Simulation summary

Crystal, Space group, Case, Functional, Result
sodium hexafluoroplumbate (Na₂PbF₆), "Immm, No. 71", (110) face, "HSE06, with the vacuum from r2SCAN+rVV10", E_vac − E_VBM (HSE06) 10.61 eV; surface electron affinity χ calculated with HSE06 6.29 eV
CuAlSiSe4, I222, (001) surface, "HSE06, with the vacuum from r2SCAN+rVV10", E_vac − E_VBM (HSE06) 5.75 eV; HSE06 electron affinity of the most stable surface 3.63 eV